DFT results

We ran DFT (r2SCAN) on Sr2InGaO5 (Cmc21) (at 300 K) and found that its median speed (heat carriers along the best direction) is 2.1 km/s and its median lifetime (heat carriers along the best direction) is 5.1 ps.

When InTe (#160) (calculated at 300 K) is calculated with r²SCAN+rVV10, the median speed (heat carriers along the best direction) is 1.2 km/s and the median lifetime (heat carriers along the best direction) is 57 ps.

We ran r²SCAN+rVV10 on WSeS (#164) (calculated at 300 K) and found that its median speed (heat carriers along the worst direction) is 1.3 km/s and its median lifetime (heat carriers along the worst direction) is 180 ps.

When V2O3F (#74) (calculated at 300 K) is calculated with r²SCAN+U, the median speed (heat carriers along the worst direction) is 2.4 km/s and the median lifetime (heat carriers along the worst direction) is 6.9 ps.

When MnZrSe4 (#12) (calculated at 600 K) is calculated with r²SCAN+rVV10, the median speed (heat carriers along the worst direction) is 1.2 km/s and the median lifetime (heat carriers along the worst direction) is 19 ps.

We ran DFT (r2SCAN) on CuZnF4 (#15) (calculated at 300 K) and found that its median speed (heat carriers along the worst direction) is 1.4 km/s and its median lifetime (heat carriers along the worst direction) is 4.5 ps.

When BaSnTeO6 (#163) (calculated at 600 K) is calculated with DFT (r2SCAN), the median speed (heat carriers along the worst direction) is 1.8 km/s and the median lifetime (heat carriers along the worst direction) is 6.6 ps.

We ran r²SCAN+U on α-MnO(OH) (calculated at 300 K) and found that its median speed (heat carriers along the worst direction) is 2.6 km/s and its median lifetime (heat carriers along the worst direction) is 21 ps.

We ran r²SCAN+rVV10 on Nb3Te4 (P63/m) (at 300 K) and found that its median speed (heat carriers along the best direction) is 1.7 km/s and its median lifetime (heat carriers along the best direction) is 13 ps.

We ran DFT (r2SCAN) on Th2O(PO4)2 (Cmce) (at 300 K) and found that its median speed (heat carriers) is 2.3 km/s and its median lifetime (heat carriers) is 7.9 ps.

We ran DFT (r2SCAN) on KLi2As (Pmmn) (at 300 K) and found that its median speed (heat carriers along the best direction) is 2.1 km/s and its median lifetime (heat carriers along the best direction) is 5.6 ps.

When CaAgVO4 (#62) (calculated at 300 K) is calculated with DFT (r2SCAN), the median speed (heat carriers) is 2.0 km/s.

When PtP2S6 (C2) (at 600 K) is calculated with r²SCAN+rVV10, the median speed (heat carriers along the best direction) is 2.9 km/s and the median lifetime (heat carriers along the best direction) is 18 ps.

When Ge2SeS (#11) (calculated at 300 K) is calculated with r²SCAN+rVV10, the median speed (heat carriers along the worst direction) is 1.3 km/s and the median lifetime (heat carriers along the worst direction) is 33 ps.

When Sc2OSe2 (#12) (calculated at 300 K) is calculated with DFT (r2SCAN), the median speed (heat carriers along the best direction) is 2.3 km/s and the median lifetime (heat carriers along the best direction) is 6.8 ps.

We ran r²SCAN+U on RbVO(PO4) (#19) (calculated at 300 K) and found that its median speed (heat carriers) is 2.1 km/s.